| Crystal | Symmetry | Method | Result |
|---|---|---|---|
| LuAlO₃ | P3m1 | MACE-MPA-0 (machine-learned potential) | volume of the conventional unit cell (Z = 1) 61.83 Å³ |
| Cd₈Pd₄Eu₃ | Fm3̄m | PBE+U | volume of the conventional unit cell 2732 Å³; number of formula units Z 8 |
| cassiterite (tin dioxide) | - | DFT-LDA | volume of the conventional unit cell (6 atoms) 73.12 Å³ |
| SiO₂ (silica) | I4̄2d | HISS | volume of the conventional unit cell (Z = 4) 185.9 Å³; volume per atom 15.49 Å³ |
| HgBaS₂ | Pmc2₁ | r2SCAN+rVV10 | volume of the conventional unit cell 444.5 Å³; number of atoms in the cell 16 |
| MgCs₂I₄ | I4/mmm | r2SCAN+rVV10 | volume of the conventional unit cell 632.0 Å³; number of atoms in the cell 14; volume per atom 45.14 Å³ |
| Au₆AgMg₅ | Immm | DFT (r2SCAN) | volume of the conventional unit cell 419.0 Å³; number of formula units Z 2 |
| ordered Sr₀.₅Ca₀.₅Al₂ | F4̄3m | DFT (r2SCAN) | volume of the conventional unit cell 536.9 Å³; number of atoms in the cell 24; volume per atom 22.37 Å³ |
| HgWO4 | C2/c | DFT (r2SCAN) | volume of the conventional unit cell (Z = 4) 328.1 Å³ |
| V₂WC₂Si | P6₃/mmc | hybrid DFT (HSE06) | volume of the conventional unit cell 130.2 Å³; number of atoms in the cell 12; volume per atom 10.85 Å³ |
| SrMoO₄ (strontium molybdate) | P4/nbm | vdW-DF | volume of the conventional unit cell (Z = 2) 186.8 Å³ |
| ReW₂TaS₈ | P2/m | rev-vdW-DF2 | volume of the conventional unit cell (12 atoms) 215.6 Å³; volume per atom 17.96 Å³ |
| Th2S3-type Ti2O3 | Pnma | DFT (r2SCAN) | volume of the conventional unit cell 180.0 Å³; number of atoms in the cell 20 |
| PdSi₂ | C2/m | DFT (PBEsol) | volume of the conventional unit cell 184.3 Å³; number of formula units Z 4 |
| CaSn2 | P-3m1 | vdW-DF2 | volume of the conventional unit cell 102.1 Å³; number of atoms in the cell 3; volume per atom 34.02 Å³ |
| Ca2IrZnO6 | R3 | DFT (r2SCAN) | volume of the conventional unit cell (hexagonal axes, Z = 3) 353.6 Å³ |
| Al₂Ga₃InAs₆ | Pmm2 | DFT (r2SCAN) | volume of the conventional unit cell 284.2 Å³; number of atoms in the cell 12 |
| AgAlNCl | R3m | PBE+D3(BJ) | volume of the conventional unit cell (hexagonal axes) 232.4 Å³; number of formula units Z 3 |
| Sr₃PSb | Pmmn | hybrid DFT (HSE06) | volume of the conventional unit cell (Z = 2) 343.7 Å³ |
| AlCoIrZr | F4̄3m | DFT (PBEsol) | volume of the conventional unit cell (16 atoms) 235.7 Å³ |
| In₃P₂As | Cm | GFN1-xTB (tight binding) | volume of the conventional unit cell 648.5 Å³; number of formula units Z 4; volume per atom 27.02 Å³ |
| Nb3PS6 | P21/m | PET-MAD-S 1.6 (machine-learned potential) | volume of the conventional unit cell (20 atoms) 377.3 Å³ |
| Eu2ZnGe2OS6 | P-421m | rev-vdW-DF2 | volume of the conventional unit cell (Z = 2) 533.0 Å³ |
| LaCaNaH₆ | P3 | hybrid DFT (HSE06) | volume of the conventional unit cell 114.2 Å³; number of atoms in the cell 9; volume per atom 12.69 Å³ |
| K₃TeF₇ | P4/mbm | r2SCAN+rVV10 | volume of the conventional unit cell 374.2 Å³; number of atoms in the cell 22 |
| HfZr₄SiN₂ | P6̄m2 | SevenNet-0 (machine-learned potential) | volume of the conventional unit cell (Z = 1) 136.6 Å³ |
| SrIr6Ge3Si | P-6m2 | DFT (r2SCAN) | volume of the conventional unit cell (11 atoms) 172.2 Å³ |
| GaBNP | P-6m2 | PBE+D3 | volume of the conventional unit cell 62.24 Å³; number of atoms in the cell 4 |
| CrMo₇N₈ | Cm | DFT (PBE) | volume of the conventional unit cell 317.3 Å³; number of formula units Z 2; volume per atom 9.916 Å³ |
| Ta₂Sc₃Y₃O₁₄ | C2 | DFT (PBEsol) | volume of the conventional unit cell 542.5 Å³; number of atoms in the cell 44 |
| Hg₆Se₅Te | P3m1 | DFT (PBEsol) | volume of the conventional unit cell (Z = 1) 357.3 Å³ |
| Pb₃CaTe₂Br₄ | Pm | rVV10 | volume of the conventional unit cell (10 atoms) 349.7 Å³ |